First-principles data

Pb2HfGeO6 (Fm-3m) by r²SCAN → cell volume V 501.6 Å³, number of formula units Z 4, volume per atom 12.54 Å³
NaLiZrF6 (P312) by r2SCAN+D3(BJ) → cell volume V 109.5 Å³, number of formula units Z 1
LaInSi2 (P-3m1) by HSE → unit-cell volume 188.5 Å³, number of atoms in the cell 8
ZnY2GeN4 (I-42m) by HSE → cell volume 235.4 Å³, number of formula units Z 2
Fe3CuSi4 (R3) by HSE (remark: doubtful) → volume of the unit cell (hexagonal axes) 268.8 Å³, number of atoms in the cell 24, volume per atom 11.20 Å³
AgNaSn2F6 (R3) by SevenNet-0 (machine-learned potential) → volume of the conventional unit cell (hexagonal axes) 493.0 Å³, number of formula units Z 3
YVO4 (I4_1/amd) by r2SCANh → unit cell volume (Z = 4) 317.3 Å³
FeCo2Sn3 (Pmma) by r²SCAN → conventional cell volume 210.2 Å³, number of atoms in the cell 12
NiTaNb2W4 (C2/m) by GGA-PBEsol → volume of the unit cell 251.8 Å³, number of atoms in the cell 16
Li3BeO(PO4) (Pna2_1) by r²SCAN → volume of the unit cell 357.6 Å³, number of formula units Z 4
YPdSb2 (P4/nmm) by r²SCAN → conventional cell volume (8 atoms) 188.8 Å³
Ca2NiPdO6 (R3) by r²SCAN → unit cell volume (hexagonal axes) 357.4 Å³, number of formula units Z 3
Ru4Al7In5 (Cm) by r²SCAN → conventional cell volume 611.5 Å³, number of formula units Z 2, volume per atom 19.11 Å³
RuGe (P6/mmm) by r²SCAN → unit-cell volume (6 atoms) 99.30 Å³
Hf2Zr3N (P6_3/mmc) by r²SCAN → volume of the unit cell (Z = 2) 233.0 Å³
MnHg2Ga2 (Fmmm) by GGA-PBEsol (remark: not the ground state) → cell volume V 395.3 Å³, number of formula units Z 4